Calculated properties

With r2SCAN, we obtain for rhombohedral CeSrN₂ (space group R-3m) an isochoric specific heat at 298 K of 0.347 J/(g K).
With r2SCAN, we obtain for tetragonal Al₃Pd₂ (space group I4/mmm) an elastic constant (C11) of 169 GPa, an elastic constant (C12) of 149 GPa, an elastic constant (C13) of 127 GPa, an elastic constant (C33) of 213 GPa, an elastic constant (C44) of 86.0 GPa and an elastic constant (C66) of 89.0 GPa.
With r2SCAN, we obtain for tetragonal ZnRhIrTa (space group I-4m2) (remark: without LO-TO splitting) a top optical phonon of 203 cm⁻¹.
Calculations on NiInGe (space group F-43m) with r2SCAN yield a unscreened plasma energy of free electrons of 6.74 eV, a lowest plasmon of 14.22 eV, a sunlight absorbed by an opaque piece of 37 %, a daylight through a 10 nm film of 14 % and a mean interband ε2 from 800 to 2500 nm of 17.
Calculations on rhombohedral OsFrF₆ (space group R-3m) ((10-10) in-plane biaxial strain of +1%) with r2SCANh yield a calculated band gap of 3.3 eV.
Calculations on a neutral C vacancy in rock-salt TiC (space group Fm-3m) (C-rich) with r2SCAN yield a unrelaxed formation energy of 1.54 eV and a change of net moment of 0.0 μB.
Calculations on hexagonal InZr₂ (space group P6₃/mmc) with vdW-DF-cx yield a density of states within about 0.2 eV of the Fermi level of 1.084 states/eV per atom.
Calculations on Ti2IClBr4 (space group Pm) (on the lattice of Zr2IClBr4) with PBEsol+DMFT yield a largest lasting moment of a d shell in the paramagnet of 0.799 μB, a largest instantaneous moment of a d shell of 1.509 μB and a mass enhancement of the quasiparticles of 2.085.